| crystal | symmetry | case | functional | E_strained − E_unstrained [meV/atom] | mean biaxial stress (tension positive) [GPa] |
|---|---|---|---|---|---|
| IrMoO5 | Amm2 | under biaxial strain of -0.8% in the (001) plane | SevenNet-0 (machine-learned potential) | 2.294 | -3.428 |
| MAX-phase Ti2AlN | - | +1% biaxial strain parallel to (0001), zero out-of-plane strain | CHGNet 0.3.0 (machine-learned potential) | 2.134 | 2.551 |
| K2PtBr4 | P4/mmm | under biaxial strain of +2% in the (001) plane | PET-MAD-S 1.6 (machine-learned potential) | 2.250 | 0.492 |
| cubic AlP | - | under biaxial strain of +1.2% in the (001) plane | PBE+D3 | 2.344 | 1.502 |